Pd7AgSb2 (space group I4/mmm, #139) / r2SCAN / Sb 5p orbital occupancy per atom 3.2 / mean energy of the filled antimony 5p states measured from the Fermi level -4.33 eV
L21 HoCu2In / r2SCAN / Ho 5d orbital occupancy per atom 2.6 / mean energy of the filled holmium 5d states measured from the Fermi level -2.39 eV / Cu 3d orbital occupancy per atom 9.7 / mean energy of the filled copper 3d states measured from the Fermi level -3.08 eV / In 5s orbital occupancy per atom 1.1 / mean energy of the filled indium 5s states measured from the Fermi level -6.18 eV
NaTl2BiF6 (space group P21/c) / r2SCAN / Tl 6s orbital occupancy per atom 1.9 / centre of gravity of the occupied Tl 6s states with respect to the top of the valence band -2.30 eV / Tl 6p orbital occupancy per atom 0.4 / centre of gravity of the occupied Tl 6p states with respect to the top of the valence band -2.86 eV / Bi 6s orbital occupancy per atom 1.8 / centre of gravity of the occupied Bi 6s states with respect to the top of the valence band -7.08 eV
Ba3TaP3O (space group Pnma, #62) / r2SCAN+rVV10 / Ba 5p orbital occupancy per atom 6.0 / centre of gravity of the occupied Ba 5p states with respect to the top of the valence band -12.70 eV / Ta 5d orbital occupancy per atom 3.5 / centre of gravity of the occupied Ta 5d states with respect to the top of the valence band -2.65 eV / P 3p orbital occupancy per atom 4.4 / centre of gravity of the occupied P 3p states with respect to the top of the valence band -1.29 eV